Calculated properties

crystal  space group  system  theory  Sommerfeld parameter γ [mJ/(mol K²)]
CsCl-type RhIn  -  under biaxial strain of -1.5% in the (001) plane  PBEsol+DMFT  1.864
NbMn<sub>4</sub>Co  F-43m  -  PBEsol+DMFT  12.330
Mg<sub>4</sub>Ta<sub>2</sub>Pd<sub>3</sub>Pt<sub>3</sub>  P4/mmm  -  PBEsol+DMFT  11.52
gamma''-iron mononitride (FeN)  -  -  PBEsol+DMFT  4.574
Ti<sub>5</sub>Co<sub>3</sub>Al<sub>2</sub>  P4/mmm  (110) surface plane, t<sub>film</sub> = 8.1 Å  PBEsol+DMFT  48.63
NbAuAl<sub>2</sub>  P4/mmm  under biaxial strain of +2% in the (100) plane  PBEsol+DMFT  3.872
TaVW<sub>6</sub>  Cmmm  -  PBEsol+DMFT  7.744
manganese diantimonide (MnSb<sub>2</sub>)  Pnnm  -  PBEsol+DMFT  46.98